First-principles data

LiPtGe (P4/nmm) / r²SCAN / total magnetic moment 0.00 μB per formula unit
AlBi₂RuO₆ (R3̄, rhombohedral) / rev-vdW-DF2 (remark: another spin order may be lower) / total magnetic moment 1.00 μB per formula unit
InVO₂ (R3̄m, rhombohedral) / vdW-DF-C09 (remark: another spin order may be lower) / total magnetic moment 1.61 μB per formula unit
GdIn3 (Pm-3m) / r²SCAN / total magnetic moment 0.00 μB per formula unit
CuBS2 (R-3m) / r²SCAN / total magnetic moment 0.00 μB per formula unit
Pd₂Ra (Fd3̄m, cubic) / PBE / total magnetic moment 0.00 μB per formula unit
Pa₆CsTe₂ (I4/mmm, tetragonal) / r2SCAN+rVV10 (remark: the magnetic order is undecided) / total magnetic moment 0.00 μB per formula unit
HfFe₂SrO₆ (P6̄m2, hexagonal) / rMS-RPBEl (remark: another spin order may be lower) / total magnetic moment 9.84 μB per formula unit